First-principles data

We ran r2SCAN on LaY2In in P4/mmm and found that its R at λ = 450 nm is 57 %, its R at λ = 550 nm is 55 %, its R at λ = 633 nm is 53 % and its R at λ = 650 nm is 54 %.

We ran r2SCAN on ordered Hf0.2Zr0.8Co in No. 123 and found that its R at λ = 450 nm is 50 %, its R at λ = 550 nm is 45 %, its R at λ = 633 nm is 44 % and its R at λ = 650 nm is 44 %.